First-principles data

When CuZrTiSe4 [Imma, no. 74] is calculated with r2SCAN, the occupied Se 4p band centre relative to EF is -3.69 eV.
We ran r²SCAN+U on nickel pyrovanadate [C2/m, no. 12] and found that its formation energy per atom is -1.9 eV atom⁻¹.
We ran r2SCAN on Mg8Al3 [P-1, no. 2] and found that its unscreened plasma frequency is 4.96 eV, its Fermi velocity vF (rms) is 7.55 ×10⁵ m/s, its figure of merit ρ0λ is 16.2 ×10⁻¹⁶ Ω m², its ωp,min is 4.71 eV, its ωp,max is 5.24 eV and its product of resistivity and electron mean free path along the most favourable axis is 14.8 ×10⁻¹⁶ Ω m².
When Ba2HfTe2S2 [I4/mmm, no. 139] is calculated with r²SCAN+rVV10, the basal-plane hole effective mass is 0.70 m_0 and the hole eff. mass (c direction) is 0.27 m_0.
In experiments on NbS2 (phase not stated), the formation enthalpy is -356 kJ/mol (298.15 K). We ran LDA on niobium disulfide [R-3m, no. 166] (remark: doubtful: it includes the strain energy of another functional's geometry) and found that its formation energy per atom is -1.3 eV atom⁻¹.
When Sr8AgZn2 [C2/m, no. 12] is calculated with r2SCAN, the elastic constant C46 is 2.0 GPa.
When Pd2PtBi4 [R-3m, no. 166] is calculated with r2SCAN, the optical absorption per unit volume of a small spherical particle in water between 400 and 700 nm is 18 μm²/μm³ and the optical absorption per unit volume of a small spherical particle in water between 700 and 1350 nm is 3.7 μm²/μm³.
When Pd4Au4Zn [I4/mmm, no. 139] is calculated with r2SCAN, the Fermi-level DOS projected onto Pd 4d orbitals (per eV per Pd atom) is 0.36, the Fermi-level DOS projected onto Au 5d orbitals (per eV per Au atom) is 0.11 and the Fermi-level DOS projected onto Zn 3d orbitals (per eV per Zn atom) is 0.005.
We ran r²SCAN+rVV10 on LaPdScTe3 [P21/m] and found that its unscreened plasma frequency is 0.64 eV, its Fermi velocity vF (rms) is 2.77 ×10⁵ m/s, its figure of merit ρ0λ is 350 ×10⁻¹⁶ Ω m², its ωp,min is 0.37 eV, its ωp,max is 0.79 eV and its product of resistivity and electron mean free path along the most favourable axis is 242 ×10⁻¹⁶ Ω m².
When Ca5Mg [P-62m, no. 189] is calculated with r2SCAN, the average volume per atom is 39 Å³/atom.
When a Mg_Co center in full-Heusler FeCo2Ge (x_Mg = 12.5%) is calculated with PBEsol, the cell parameter a is 5.714 Å, the average distance from the impurity site to the 8 nearest atoms is 2.547 Å and the change in average atomic volume is 3.456 %.
We ran HSE06 on FeTiNbO6 [P42nm] and found that its max. abs. magnetic moment per Fe atom (within atomic spheres) is 4.06 μ_B.
We ran r2SCAN on C4H8K2N4NiO10 [P21/c] and found that its r2SCAN-calculated gap in the absence of spin-orbit effects is 1.95 eV.
When BaMgOPo [P63mc, no. 186] ((0001) in-plane biaxial strain of +3%) is calculated with HSE06, the average volume per atom is 30 Å³/atom.
When GaGeMoO6 [P42nm] is calculated with r²SCAN+U, the 4p orbital population per Ge atom (occupied states) is 0.9, the Ge 4p-band center vs. VBM (occupied states) is -5.11 eV, the 4d orbital population per Mo atom (occupied states) is 3.4, the Mo 4d-band center vs. VBM (occupied states) is -3.79 eV, the 2p orbital population per O atom (occupied states) is 4.9 and the O 2p-band center vs. VBM (occupied states) is -3.09 eV.
When rucklidgeite (PbBi2Te4) (for T = 300 K) is calculated with r²SCAN+rVV10, the median group speed of heat-carrying modes in the direction of poorest heat conduction is 0.78 km/s and the median relaxation time of heat-carrying phonons along the lowest-κ direction is 32 ps.
When a randomly mixed alloy of CuInxB1−xSe2 (x = 0.75) [I-42d, no. 122] is calculated with HSE06, the bandgap calculated with spin–orbit coupling (SOC) is 1.02 eV.
When LaAg3Ga [Cmcm] is calculated with r2SCAN, the mean La Bader volume is 23.8 Å³, the mean Ag Bader volume is 21.8 Å³ and the mean Ga Bader volume is 19.5 Å³.
We ran r²SCAN+U on BaYCr2O8 [C2] and found that its elastic shear modulus is 22.6 GPa, its Young's modulus E is 59.4 GPa, its Poisson's ratio is 0.32, its ρ is 3.68 g/cm3, its bulk modulus of elasticity is 53.3 GPa and its A^U is 0.81.
When K(100) on top of Bi2TeO5(100) is calculated with r²SCAN+rVV10 (remark: this method failed a lab check: work of separation), the work of separation per unit area is 0.34 J m-2.
We ran r²SCAN shifted to the HSE06 gap on K2RhS2 [Immm, no. 71] and found that its RI (long-wavelength limit) is 2.86, its ε∞ is 8.19, its long-wavelength birefringence is 1.936, its birefringence at 589 nm is 2.090, its photon energy at which the direct absorption coefficient reaches 1 μm⁻¹ is 1.43 eV and its calculated absorption onset energy minus bandgap is 0.07 eV.
We ran r2SCAN on NaZnSiO3(OH) [P212121, no. 19] and found that its r.m.s. amplitude of vibration of oxygen parallel to the a axis at 298 K is 0.106 Å, its √⟨u_b²⟩ of O at 298 K is 0.102 Å and its root-mean-square displacement of oxygen along the c axis at 298 K is 0.108 Å.
When LuHfF7 [P21, no. 4] is calculated with r2SCAN, the magnitude of the Hf quadrupole coupling constant is 438 MHz and the frequency of the uppermost Hf NQR line is 85.1 MHz.
When Ta4C2N [R-3m, no. 166] is calculated with r2SCAN, the density of states at the Fermi energy including spin-orbit interaction is 0.28 per eV per atom and the spin-orbit-corrected cohesive energy E_coh is 7.97 eV atom⁻¹.